1. BaAg₂AlF₈ (P1̄, #2): r²SCAN energy above hull (E_hull) 70 meV per atom, crystal binding energy relative to isolated atoms 4.37 eV per atom, calculated density 5.48 g/cc
2. TlInS2 (R-3m), electrons: HSE06 + SOC maximum PF/τ at 300 K 15 ×10¹⁰ W/(m K² s), maximum PF/τ at 600 K 39 ×10¹⁰ W/(m K² s), maximum PF/τ at 900 K 62 ×10¹⁰ W/(m K² s)
3. Cs2PdF3Br (Amm2), -2.25% biaxial strain in the (001) plane: PBEsol strain energy Es 3.252 meV per atom, mean biaxial stress (tension positive) -0.903 GPa
4. Mn₆Zn₂CN (P4/mmm, #123): r²SCAN N 2p orbital occupancy per atom 4.4, EF-referenced center of mass of the occupied N 2p partial DOS -6.29 eV
5. 2H-PbI₂ (P3̄m1, #164): r²SCAN+rVV10 hole eff. mass (ab plane) 1.2 m_e, hole effective mass along the c axis 0.88 m_e
6. Y₆AuS₅ (C2/m, #12): r²SCAN rigidity modulus 50.4 GPa, modulus of elasticity 127 GPa, Poisson's ratio ν 0.26, calculated density 5.60 g/cc, incompressibility K 86.7 GPa, universal anisotropy index (5G_V/GR + KV/KR − 6) 0.98
7. Ta3N5 (Cmcm), +1.5% uniaxial strain along [001]: r²SCAN largest N–ligand distance in the first coordination shell 2.266 Å, mean ε_trans -0.367 %
8. WSi2 on Si(110), with segregated Pt: r²SCAN interfacial energy 1.19 J/m^2